First-principles data

At the HSE06+SOC level, the junction between Si₁₋ₓGeₓ (x = 0.40625) and Si₀.₀₃₁₂₅Ge₀.₈₄₃₇₅Sn₀.₁₂₅ on Ge(110) shows a conduction band step from Si₀.₅₉₃₇₅Ge₀.₄₀₆₂₅ to Si₀.₀₃₁₂₅Ge₀.₈₄₃₇₅Sn₀.₁₂₅ of 0.030 eV, a valence band step from Si₀.₀₃₁₂₅Ge₀.₈₄₃₇₅Sn₀.₁₂₅ to Si₀.₅₉₃₇₅Ge₀.₄₀₆₂₅ of -0.592 eV, a calculated band gap of Si₀.₅₉₃₇₅Ge₀.₄₀₆₂₅ of 0.870 eV and a calculated band gap of Si₀.₀₃₁₂₅Ge₀.₈₄₃₇₅Sn₀.₁₂₅ of 0.308 eV.

At the r2SCAN level, LaCu₂Sn₂ (I4/mmm) shows a mean atoms-in-molecules (AIM) charge on La of 1.50 e, a mean atoms-in-molecules (AIM) charge on Cu of -0.31 e and a mean atoms-in-molecules (AIM) charge on Sn of -0.44 e.

According to r2SCAN, Sc₂PdGe₂ (C2/m) has an electronic density of states at the Fermi level N(E_F) of 0.49 per eV per atom.

At the r2SCAN level, BaAlSn2 (Cmcm) shows a λ_dip (reflectance) of 630 nm and a R_min at the reflectivity dip of 48 %.

At the r2SCAN+rVV10 level, CaPbTe₂ (I4₁/amd) shows a volume of 33.3 A^3/atom.

According to r2SCAN+U shifted to the HSE06 gap, MgVP₂O₇ (P-1) has a refractive index at 589 nm at 32° to the c axis of 1.68, a principal refractive index at 589 nm (49° from a) of 1.69 and a refractive index n at 30° from [010] (λ = 589 nm) of 1.70.

At the HSE06 level, Nb on Mo's site in Sr2ZnMoO6 (I4/m) shows a (-/+) charge transition level above the VBM of 0.93 eV and a (-/+) charge transition level below the CBM of 2.72 eV.

According to r2SCAN, Au₃Cu (P4/mmm) has an electronic density of states near the Fermi level (within about 0.2 eV) of 0.276 states/eV per atom, an avg. Fermi velocity v_F of 11.64 10⁵ m/s, a Drude ħω_p (rms average over x, y and z) of 8.734 eV, a free-carrier plasma energy in the ab plane of 8.862 eV, a ħω_p,c of 8.474 eV and a mean ρ_0 × λ over crystal directions of 8.470 10⁻¹⁶ Ω m².